DFT results

Formula	Symmetry	Case	lab value	Functional	Calculated band gap [eV]
Cs2KZn3As3	P-62m	-	-	HSE	1.1
RbBaSb	P63/mmc	-	-	HSE	0.9
Li2BaGeS4	I-42m	-	band gap = 3.66 eV (tetragonal)	HSE	3.2
W2O2Se5	C2/c	-	-	HSE	1.8
Sc3Co2Ge3	Cmcm	-2% biaxial strain in the (001) plane	-	LAK	0.0
rock-salt PbSe	Fm-3m	+3% uniaxial strain along [001]	unstrained PbSe (halite, Fm-3m): band gap = 0.27 eV	GW (G0W0 from PBEsol)	0.6
HfSiC2	R3m	-	-	GGA-PBE	1.3
Cs2PtI4	P4/mmm	-	-	HSE	2.4
2H-CuGaO2	P63/mmc	+1.6% biaxial strain in the (0001) plane	unstrained CuGaO2 (phase not stated): optical gap = 3.6 eV (direct absorption edge, at F and L points)	GW (G0W0 from PBEsol)	1.8
Sr7Cl2F12	P-6	-	-	HSE	8.0
LaTaON2	Pmc21	-	LaTaON2 (perovskite): optical gap = 2.0 eV (powder, from absorption onset wavelength, diffuse reflectance)	HSE	2.0
Sr3UO6	P21/c	-	-	r²SCANh	3.5
KCdBi	P4/nmm	-	-	HSE	0.0
InAlN2	Cm	+2.4% biaxial strain in the (100) plane	Al0.5In0.5N (alloy, wurtzite, P63mc): optical gap = 2.56 eV (film, sputtered on sapphire, degenerate n-type 10^20-10^21 cm-3, Burstein-Moss shifted)	optB88-vdW	1.1
BaCO3	Pmmn	-	-	r²SCAN+rVV10	5.2
Na2CdSe2	Ibam	-	-	HSE	2.2